With r2SCAN+rVV10, we obtain for Ag2ZnSnTe4 in I-42m a cell volume V (Z = 2) of 506.7 Å³. Calculations on CdFeNi4O8 in F-43m with PBE+U yield a cell volume V of 616.6 Å³ and a number of formula units Z of 4. With r2SCAN, we obtain for Sc2Ni3IrGe4 in P-4m2 a cell volume V of 151.6 Å³, a number of formula units Z of 1 and a volume per atom of 15.16 Å³. With r2SCANh, we obtain for Ag8BiGa7O16 in P1 a cell volume V (Z = 1) of 447.4 Å³. With r2SCAN+rVV10, we obtain for I-copper tungsten sulfide a cell volume V of 294.3 Å³ and a number of formula units Z of 2. Calculations on Zr2CO in R-3m with r2SCAN yield a cell volume V (hexagonal axes) of 151.9 Å³ and a number of atoms in the cell of 12. Calculations on ordered In0.5Al0.25Ga0.25Se in P1 with LDA yield a cell volume V of 199.6 Å³, a number of atoms in the cell of 8 and a volume per atom of 24.95 Å³. With r2SCAN+D3(BJ)-ATM, we obtain for Rb4Hg2O in C2/m a cell volume V of 525.6 Å³ and a number of formula units Z of 2. With r2SCAN, we obtain for Er3FeSi3 in C2/m a cell volume V of 541.0 Å³, a number of formula units Z of 4 and a volume per atom of 19.32 Å³. With PET-MAD-S 1.6 (machine-learned potential), we obtain for LiMoOsAl in F-43m a cell volume V (Z = 4) of 221.5 Å³ and a volume per atom of 13.85 Å³. Calculations on HfTiB4 in P6/mmm with r2SCAN yield a cell volume V of 55.20 Å³ and a number of formula units Z of 1. With HSE06, we obtain for Gd6As2PSb3 in C2/m a cell volume V (24 atoms) of 663.0 Å³. With LDA, we obtain for CoNiSi4 in P4/mmm a cell volume V of 73.95 Å³, a number of formula units Z of 1 and a volume per atom of 12.32 Å³. With BLYP, we obtain for C54-titanium disilicide a cell volume V of 362.8 Å³ and a number of atoms in the cell of 24. Calculations on ErAcPdSe3 in P21/m with r2SCAN+rVV10 yield a cell volume V of 294.7 Å³ and a number of formula units Z of 2. Calculations on Zr7WNi8As8 in Pm with r2SCAN yield a cell volume V of 361.2 Å³, a number of formula units Z of 1 and a volume per atom of 15.05 Å³.